Computed values

| compound | space group | method | result |
|---|---|---|---|
| ZrSeS$_{2}$ | P2$_{1}$/m | HSE06+D3 | volume of the unit cell 163.0 Å³; number of atoms in the cell 8 |
| DyTlSe$_{2}$ | R$\bar{3}$m | r2SCAN | volume of the unit cell (hexagonal axes) 349.5 Å³; number of atoms in the cell 12 |
| Ta$_{2}$WSi$_{6}$ | C222 | WC | volume of the unit cell (18 atoms) 253.4 Å³ |
| CrCo$_{2}$Se$_{4}$ | C2/m | SevenNet-l3i5 (machine-learned potential) | volume of the unit cell 244.5 Å³; number of formula units Z 2 |
| InCu$_{7}$O$_{4}$ | C2/m | PBEsol | volume of the unit cell (24 atoms) 332.9 Å³ |
| NaAg$_{2}$Cl$_{3}$ | I4/mmm | r²SCAN+D3(BJ) | volume of the unit cell 250.7 Å³; number of formula units Z 2 |
| Mg$_{2}$CdSnO$_{4}$ | Imm2 | r2SCAN | volume of the unit cell 259.4 Å³; number of formula units Z 2 |
| Ti$_{5}$ON$_{4}$ | Immm | r2SCAN | volume of the unit cell 190.4 Å³; number of formula units Z 2 |
| rock-salt KH | - | LDA | volume of the unit cell (8 atoms) 163.9 Å³ |
| In | P6$_{3}$/mmc | LDA | volume of the unit cell 98.60 Å³; number of atoms in the cell 4 |
| Sr7CaRu4Ga4 | R3m | r2SCAN | volume of the unit cell (hexagonal axes) 1559 Å³; number of formula units Z 3; volume per atom 32.49 Å³ |
| CsIBr$_{2}$ | P6$_{3}$/mmc | PBEsol | volume of the unit cell (8 atoms) 471.9 Å³; volume per atom 58.99 Å³ |
| Sc6IrZnO | F-43m, No. 216 | r2SCAN | volume of the unit cell (Z = 4) 650.9 Å³ |
| Cs$_{2}$Cd$_{7}$Te$_{8}$ | P1 | r²SCAN+rVV10 | volume of the unit cell (17 atoms) 607.2 Å³ |
| Sc2GaTiO5 | P-1 | r²SCAN+U | volume of the unit cell 656.6 Å³; number of formula units Z 6 |
| La2CdTe4 | Fd-3m | r²SCAN+rVV10 | volume of the unit cell 2186 Å³; number of atoms in the cell 56 |